DFT results

With DFT-HSE06, we obtain for ordered Cs$_{0.5}$K$_{2.5}$As in P3m1, #156 a theoretical E$_{g}$^dir of 0.79 eV. Calculations on titanium(IV) oxide (TiO$_{2}$) in Pnma, #62 with DFT-r2SCAN yield a ΔH$_{f}$ of -3.3 eV atom⁻¹. As measured, TiO2 (phase not stated) has a formation enthalpy of -3.15 eV/atom (rhombic form). With RPBE, we obtain for ordered Sn$_{0.5}$Ge$_{0.5}$Te in P4/mmm, #123 a theoretical E$_{gap}$ (HOMO-LUMO) of 0.025 eV. With r2SCAN+U, we obtain for MgMnB$_{2}$O$_{6}$ in R-3, #148 a crystal density of 3.75 g cm⁻³. With r2SCAN+rVV10, we obtain for ordered Na$_{0.5}$Li$_{0.5}$N$_{3}$ in P-1, #2 a ΔH$_{f}$ of -0.2 eV atom⁻¹. Calculations on breithauptite (nickel monoantimonide) in P6$_{3}$/mmc, #194 (external pressure of 5 GPa) with DFT-PBE yield a theoretical bandgap of 0.0 eV. With DFT-PBEsol, we obtain for Th$_{4}$Si$_{3}$Te$_{2}$ in P-3m1, #164 a shear elastic modulus of 42 GPa and a modulus of elasticity of 109 GPa. With r2SCAN+U, we obtain for FeLiSiO$_{4}$ in Pc, #7 a ΔH$_{f}$ of -2.4 eV atom⁻¹. Calculations on the aluminum scandium indium nitride Al$_{2}$ScInN$_{4}$ in P2/m, #10 ([001] axis strained uniaxially by +2.4%) with DFT-PBEsol (remark: doubtful) yield a hole effective mass (harmonic mean over directions) of 0.747 m₀. Calculations on Hf$_{2}$SbN$_{2}$ in P-3m1, #164 with DFT-r2SCAN yield a theoretical bandgap of 0.0 eV. Calculations on ordered W$_{0.5}$Mo$_{0.5}$C in Imm2, #44 with DFT-PBEsol yield an average volume per atom of 10 A^3/atom. With rev-vdW-DF2, we obtain for the rubidium tin fluoride RbSnF$_{3}$ in P2$_{1}$/m, #11 a crystal density of 3.96 g cm⁻³ and an energy relative to the most stable decomposition products of 10 meV atom⁻¹. With r2SCAN+rVV10, we obtain for the lithium strontium nitride LiSrN in Pnma, #62 an average volume per atom of 16 A^3/atom. With DFT-PBE, we obtain for CrB-type calcium monosilicide a near-Fermi-level density of states (DOS, window half-width ≈ 0.2 eV) of 0.448 states/eV per atom. With r2SCAN+rVV10 with independent particles and HSE06's gap, at 589 nm, we obtain for tin(II) sulfate (SnSO$_{4}$) in Pnma, #62 a double refraction at 589 nm (if that is longer than the direct-gap wavelength) of 0.038 and a refractive index at 589 nm (for photon energies below the direct gap) of 1.89. Calculations on copper germanium telluride (Cu$_{2}$GeTe$_{3}$) in Imm2, #44 with DFT-HSE06 yield a crystal density of 5.95 g cm⁻³ and an energy relative to the most stable decomposition products of -6 meV atom⁻¹. As measured, Cu2GeTe3 (phase not stated) has a density of 5.92 g/cm³.